- aluminium arsenate in #65: vdW-DF3-opt1 bulk modulus 220 GPa; vs measured: AlAsO4 (trigonal, P3121): bulk modulus = 36 GPa